tetragonal Sr2BiNbO6 (P4/mmm)
functional: GGA-PBE
unit cell volume (10 atoms): 157.2 Å³
volume per atom: 15.72 Å³

cubic ScCdNi4 (F-43m)
functional: GGA-PBEsol
cell volume: 311.5 Å³
number of formula units Z: 4
volume per atom: 12.98 Å³

tetragonal MgCdO2 (P4/mmm)
functional: PBE+D3(BJ)
volume of the conventional unit cell (4 atoms): 47.24 Å³

BiSbTe3 (P2/m)
functional: PBE+D3(BJ)
cell volume V: 324.2 Å³
number of formula units Z: 2
volume per atom: 32.42 Å³

Ta2Ti3Ru7 (P3m1)
functional: PET-OMat-S (machine-learned potential)
unit cell volume: 186.7 Å³
number of formula units Z: 1

cubic Tl3TaS4 (I-43m)
functional: revTPSS
volume of the unit cell (16 atoms): 453.6 Å³
volume per atom: 28.35 Å³

AgCrF3 (C2/c)
functional: r2SCAN+U
cell volume (20 atoms): 264.6 Å³

tetragonal thorium nitride iodide (P4/nmm)
functional: r2SCAN+D3(BJ)
cell volume V: 157.2 Å³
number of atoms in the cell: 6
volume per atom: 26.19 Å³

rhombohedral VRe (R-3m)
functional: r²SCAN
conventional cell volume (hexagonal axes, Z = 3): 85.54 Å³

rhombohedral niobium disulfide (R-3m)
functional: r2SCAN+D3(BJ)
unit cell volume (hexagonal axes): 178.1 Å³
number of atoms in the cell: 9
volume per atom: 19.79 Å³

tetragonal AuZn2AlTe4 (I-42m)
functional: PET-OMat-S (machine-learned potential)
unit cell volume (16 atoms): 483.2 Å³

Ir3GeB (P21/m)
functional: r²SCAN
conventional cell volume (10 atoms): 130.7 Å³